First-principles data

r2SCAN+rVV10 predicts that the indium sulfide InS (R3m) (T/K = 600) has a third-order force as a percentage of the second-order force for classical thermal displacements of 27, a 4ph percentage of the scattering rate of heat-carrying modes of 22 and a percentage of lattice thermal conductivity from wave-like tunnelling of 1.
r²SCAN predicts that the lanthanum aluminum iridium oxide LaAlIrO6 (P-31c) (T/K = 300) has a third-order force as a percentage of the second-order force for classical thermal displacements of 14, a 4ph percentage of the scattering rate of heat-carrying modes of 5 and a percentage of lattice thermal conductivity from wave-like tunnelling of 6.
r²SCAN predicts that double perovskite Sr2InSbO6 (T/K = 600) has a third-order force as a percentage of the second-order force for classical thermal displacements of 21, a 4ph percentage of the scattering rate of heat-carrying modes of 17 and a percentage of lattice thermal conductivity from wave-like tunnelling of 28.
r²SCAN gives CsCdP3O9 (Pnma) (T/K = 300) a third-order force as a percentage of the second-order force for classical thermal displacements of 13.
r2SCAN+rVV10 gives the iron tantalum telluride Fe2TaTe3 (P21/m) (T/K = 600) a third-order force as a percentage of the second-order force for classical thermal displacements of 27, a 4ph percentage of the scattering rate of heat-carrying modes of 9 and a percentage of lattice thermal conductivity from wave-like tunnelling of 8.
r²SCAN gives the sodium beryllium fluoride Na2BeF4 (P21/c) (T/K = 300) a third-order force as a percentage of the second-order force for classical thermal displacements of 21, a 4ph percentage of the scattering rate of heat-carrying modes of 15 and a percentage of lattice thermal conductivity from wave-like tunnelling of 39.
r²SCAN predicts that alpha-Ga2O3 (R-3c) (at 300 K) has a third-order force as a percentage of the second-order force for classical thermal displacements of 13, a 4ph percentage of the scattering rate of heat-carrying modes of 5 and a percentage of lattice thermal conductivity from wave-like tunnelling of 4.
r2SCAN+U gives CuNi2TeO6 (P1) (T/K = 300) a third-order force as a percentage of the second-order force for classical thermal displacements of 15, a 4ph percentage of the scattering rate of heat-carrying modes of 6 and a percentage of lattice thermal conductivity from wave-like tunnelling of 3.
r²SCAN gives ErPO4 (I41/amd) (at 600 K) a third-order force as a percentage of the second-order force for classical thermal displacements of 18, a 4ph percentage of the scattering rate of heat-carrying modes of 10 and a percentage of lattice thermal conductivity from wave-like tunnelling of 5.
r²SCAN predicts that the Hf-Zr-Ga compound HfZrGa (Fmmm) (T/K = 600) has a third-order force as a percentage of the second-order force for classical thermal displacements of 19, a 4ph percentage of the scattering rate of heat-carrying modes of 11 and a percentage of lattice thermal conductivity from wave-like tunnelling of 3.
r2SCAN+U predicts that NiSeO3 (Pnma) (T/K = 600) has a third-order force as a percentage of the second-order force for classical thermal displacements of 20, a 4ph percentage of the scattering rate of heat-carrying modes of 8 and a percentage of lattice thermal conductivity from wave-like tunnelling of 15.
r²SCAN gives the gold rhodium fluoride AuRhF6 (R-3) (T/K = 300) a third-order force as a percentage of the second-order force for classical thermal displacements of 19, a 4ph percentage of the scattering rate of heat-carrying modes of 10 and a percentage of lattice thermal conductivity from wave-like tunnelling of 6.
r2SCAN+rVV10 predicts that the manganese sulfide MnS2 (P-3m1) (T/K = 600) has a third-order force as a percentage of the second-order force for classical thermal displacements of 23, a 4ph percentage of the scattering rate of heat-carrying modes of 18 and a percentage of lattice thermal conductivity from wave-like tunnelling of 0.00.
r2SCAN+rVV10 predicts that the potassium zirconium telluride K4ZrTe4 (P42/nmc) (T/K = 300) has a third-order force as a percentage of the second-order force for classical thermal displacements of 23, a 4ph percentage of the scattering rate of heat-carrying modes of 21 and a percentage of lattice thermal conductivity from wave-like tunnelling of 17.
r²SCAN predicts that luberoite (Pt5Se4) (T/K = 600) has a third-order force as a percentage of the second-order force for classical thermal displacements of 22, a 4ph percentage of the scattering rate of heat-carrying modes of 9 and a percentage of lattice thermal conductivity from wave-like tunnelling of 4.
r²SCAN predicts that NaMnAs (P4/nmm) (at 600 K) has a third-order force as a percentage of the second-order force for classical thermal displacements of 29, a 4ph percentage of the scattering rate of heat-carrying modes of 18 and a percentage of lattice thermal conductivity from wave-like tunnelling of 6.
r2SCAN+U predicts that the strontium vanadium oxide SrVO3 (P21/m) (T/K = 300) has a third-order force as a percentage of the second-order force for classical thermal displacements of 16, a 4ph percentage of the scattering rate of heat-carrying modes of 8 and a percentage of lattice thermal conductivity from wave-like tunnelling of 7.
r2SCAN+U predicts that epsilon-FeO(OH) (T/K = 600) has a third-order force as a percentage of the second-order force for classical thermal displacements of 25, a 4ph percentage of the scattering rate of heat-carrying modes of 8 and a percentage of lattice thermal conductivity from wave-like tunnelling of 8.
r2SCAN+rVV10 gives TlTbSe2 (R-3m) (at 300 K) a third-order force as a percentage of the second-order force for classical thermal displacements of 21, a 4ph percentage of the scattering rate of heat-carrying modes of 20 and a percentage of lattice thermal conductivity from wave-like tunnelling of 4.
r²SCAN predicts that SrGe2O5 (P-1) (at 300 K) has a third-order force as a percentage of the second-order force for classical thermal displacements of 15, a 4ph percentage of the scattering rate of heat-carrying modes of 7 and a percentage of lattice thermal conductivity from wave-like tunnelling of 10.
r²SCAN predicts that Ca2Si5N8 (Cc) (T/K = 300) has a third-order force as a percentage of the second-order force for classical thermal displacements of 12, a 4ph percentage of the scattering rate of heat-carrying modes of 9 and a percentage of lattice thermal conductivity from wave-like tunnelling of 11.
r²SCAN gives Cu2ZnGeSe2S2 (Fmm2) (at 300 K) a third-order force as a percentage of the second-order force for classical thermal displacements of 21, a 4ph percentage of the scattering rate of heat-carrying modes of 14 and a percentage of lattice thermal conductivity from wave-like tunnelling of 2.
r²SCAN predicts that Mg2CdO3 (P-3m1) (at 600 K) has a third-order force as a percentage of the second-order force for classical thermal displacements of 22, a 4ph percentage of the scattering rate of heat-carrying modes of 14 and a percentage of lattice thermal conductivity from wave-like tunnelling of 12.
r²SCAN gives Cu2MgSiS4 (Pmn21) (T/K = 600) a third-order force as a percentage of the second-order force for classical thermal displacements of 29, a 4ph percentage of the scattering rate of heat-carrying modes of 21 and a percentage of lattice thermal conductivity from wave-like tunnelling of 12.
r2SCAN+rVV10 gives trigonal Te (P3121) (T/K = 300) a third-order force as a percentage of the second-order force for classical thermal displacements of 21, a 4ph percentage of the scattering rate of heat-carrying modes of 8 and a percentage of lattice thermal conductivity from wave-like tunnelling of 2.
r2SCAN+rVV10 gives the strontium calcium magnesium selenide Sr2CaMgSe4 (P2/m) (T/K = 300) a third-order force as a percentage of the second-order force for classical thermal displacements of 18, a 4ph percentage of the scattering rate of heat-carrying modes of 15 and a percentage of lattice thermal conductivity from wave-like tunnelling of 9.
r²SCAN predicts that 8H-ZnS (P63mc) (at 600 K) has a third-order force as a percentage of the second-order force for classical thermal displacements of 29, a 4ph percentage of the scattering rate of heat-carrying modes of 30 and a percentage of lattice thermal conductivity from wave-like tunnelling of 3.
r2SCAN+U gives the magnesium manganese oxide MgMn5O8 (I-4m2) (T/K = 600) a third-order force as a percentage of the second-order force for classical thermal displacements of 22, a 4ph percentage of the scattering rate of heat-carrying modes of 10 and a percentage of lattice thermal conductivity from wave-like tunnelling of 11.
r²SCAN gives the lithium palladium fluoride Li2PdF6 (P42/mnm) (T/K = 300) a third-order force as a percentage of the second-order force for classical thermal displacements of 17, a 4ph percentage of the scattering rate of heat-carrying modes of 15 and a percentage of lattice thermal conductivity from wave-like tunnelling of 12.
r²SCAN gives SrCaCuO3 (C2/m) (at 300 K) a third-order force as a percentage of the second-order force for classical thermal displacements of 17, a 4ph percentage of the scattering rate of heat-carrying modes of 5 and a percentage of lattice thermal conductivity from wave-like tunnelling of 6.
r2SCAN+rVV10 gives Nd4N2Te3 (Pnma) (T/K = 300) a third-order force as a percentage of the second-order force for classical thermal displacements of 15, a 4ph percentage of the scattering rate of heat-carrying modes of 5 and a percentage of lattice thermal conductivity from wave-like tunnelling of 17.
r2SCAN+U+rVV10 gives the cesium iron bromide Cs3Fe2Br9 (P63/mmc) (T/K = 300) a third-order force as a percentage of the second-order force for classical thermal displacements of 24, a 4ph percentage of the scattering rate of heat-carrying modes of 14 and a percentage of lattice thermal conductivity from wave-like tunnelling of 24.